Calculated properties

| Crystal | Space group | Theory | Reflectance at a wavelength of 450 nm [%] | Reflectance at a wavelength of 550 nm [%] | Reflectance at a wavelength of 633 nm [%] | Reflectance at a wavelength of 650 nm [%] |
|---|---|---|---|---|---|---|
| tetragonal V2CrFe | P4/mmm | r²SCAN | 56 | 55 | 53 | 53 |
| HfZr3O | Pm-3m | r²SCAN | 62 | 65 | 59 | 58 |
| rhombohedral Ca2Ag17 | R-3m | r²SCAN | 82 | 88 | 90 | 90 |
| Hf2Ni2Pd2InAl | P-4m2 | r²SCAN | 41 | 42 | 42 | 42 |
| monoclinic HgSn2Bi2 | C2/m | r2SCAN+rVV10 | 79 | 81 | 83 | 83 |
| rhombohedral Mg3Zn8Ga | R3m | r²SCAN | 84 | 83 | 82 | 82 |
| W2CuAl5 | P4/mmm | r²SCAN | 54 | 49 | 49 | 49 |
| La4Cu3Sb8 | P-4m2 | r2SCAN+rVV10 | 44 | 44 | 43 | 42 |
| rhombohedral Au4InP10 | R3m | r²SCAN | 43 | 41 | 38 | 38 |
| Eu2CdTl | Fm-3m | r²SCAN | 60 | 57 | 53 | 52 |
| tetragonal SrSnSe2F | P4/nmm | r²SCAN | 31 | 21 | 16 | 19 |
| cubic CaLa3As4 | Pm-3m | r2SCAN+rVV10 | 27 | 26 | 25 | 26 |
| Ca3Ga8Al3 | Immm | r²SCAN | 67 | 65 | 64 | 63 |
| tetragonal ScCo2Ga | P4/mmm | r²SCAN | 49 | 57 | 56 | 56 |
| CaAg2Al2 | P4/nmm | r²SCAN | 62 | 73 | 72 | 72 |
| cubic La6Pd13Cd4 | Im-3m | r²SCAN | 47 | 51 | 50 | 51 |
| tetragonal PdCu3Al4 | P4/mmm | r²SCAN | 67 | 71 | 69 | 69 |
| rhombohedral BaCaAu4In2 | R-3m | r²SCAN | 43 | 66 | 69 | 70 |
| orthorhombic Mg2Au9Zn3 | C222 | r²SCAN | 73 | 77 | 78 | 79 |
| antiperovskite Co3CuN | - | r²SCAN | 47 | 54 | 54 | 53 |
| tetragonal Ca2Cu3Ga4Al | P-4m2 | r²SCAN | 47 | 63 | 61 | 63 |
| orthorhombic NbRhIn | Immm | r²SCAN | 57 | 58 | 59 | 60 |
| Y6Pt2Se3S | C2/m | r²SCAN | 24 | 26 | 20 | 19 |
| tetragonal Nb2Co2Al | P4/mbm | r²SCAN | 60 | 59 | 60 | 60 |